Formula; Symmetry; System; Method; Static dielectric constant; experiment
vacancy-ordered double perovskite Rb2PtCl6; Fm-3m; -; DFT-PBEsol; 6.4; -
Mg₃Zn₂CdS₃Se₃; P31m; -; DFT-PBEsol; 8.5; -
Sr₃CaSb₂O; Immm; -; DFT-r2SCAN; 22.7; -
TaNbV₂O₁₀; Pm; (100) plane strained biaxially by -1.2%; DFT-r2SCAN; 24.6; -
molybdic oxide-II; P2₁/m; -; DFT-r2SCAN; 14.5; MoO3 (Pnma): static permittivity 35 (298 K)
TlCa₂SbTe₄; Cmmm; -; r2SCAN+rVV10; 89.3; -
rock salt rubidium bromide; Fm-3m; (001) plane strained biaxially by +2%; DFT-PBEsol; 5.8; unstrained RbBr (NaCl type, Fm-3m): static permittivity 4.86
LiLuHfTe4; P2/m; -; DFT-r2SCAN; 32.2; -
ceria (cerium(IV) oxide); Fm-3m; -; DFT-PBE; 31.4; static permittivity 26 (bulk)
NaSrN; P4/nmm; -; DFT-r2SCAN; 86.5; -
CsBrF₆ (caesium hexafluorobromate); R-3; -; DFT-r2SCAN; 6.4; -
LiAlO₂ (lithium metaaluminate); Fmm2; -; DFT-r2SCAN; 4.7; -
PbBrCl (lead chlorobromide); P4/nmm; -; r2SCAN+rVV10; 31.2; -
NaN3; I4/mcm; -; DFT-r2SCAN; 7.2; NaN3 (R-3m): static permittivity 6.4
BaTaNbO₆; P-1; -; DFT-r2SCAN; 41.9; -
NaLi₃SiO₄; P4₂; -; DFT-r2SCAN; 9.2; -